{"formula": "hexagonal Co₂InAlO₆", "sg": "P6₃/mcm", "xc": "r2SCAN+U", "magnetic moment [μB per formula unit]": 0.00}
{"formula": "trigonal GeSb₄Se₇", "sg": "P3̄m1", "xc": "vdW-DF-cx", "magnetic moment [μB per formula unit]": 0.00}
{"formula": "Si2O3Cl2", "sg": "I213", "xc": "DFT (r2SCAN)", "magnetic moment [μB per formula unit]": 0.00}
{"formula": "BiBO3", "sg": "R3m", "xc": "optB86b-vdW", "magnetic moment [μB per formula unit]": 0.00}
{"formula": "rhombohedral KVCl₆", "sg": "R3̄", "xc": "r2SCAN+rVV10", "magnetic moment [μB per formula unit]": 0.00}
{"formula": "tetragonal MnPtCu₂", "sg": "P4/mmm", "xc": "hybrid DFT (HSE06)", "magnetic moment [μB per formula unit]": 4.75}
{"formula": "monoclinic Rb₂BiSbF₈", "sg": "P2₁", "xc": "DFT (r2SCAN)", "magnetic moment [μB per formula unit]": 0.00}
{"formula": "CoNiCu9Al", "sg": "P3m1", "xc": "DFT (PBEsol)", "remark": "another spin order may be lower", "magnetic moment [μB per formula unit]": 1.13}
{"formula": "tetragonal AlTiTaO₆", "sg": "P4₂nm", "xc": "DFT (r2SCAN)", "magnetic moment [μB per formula unit]": 0.00}
{"formula": "MnSnWO6", "sg": "P-31c", "xc": "r2SCAN+U", "magnetic moment [μB per formula unit]": 0.00}
{"formula": "tetragonal Ta₂N₃", "sg": "P4̄m2", "xc": "r2SCAN+rVV10", "magnetic moment [μB per formula unit]": 0.00}
{"formula": "monoclinic PtNi₆Zn₂", "sg": "C2/m", "xc": "vdW-DF", "remark": "another spin order may be lower", "magnetic moment [μB per formula unit]": 1.86}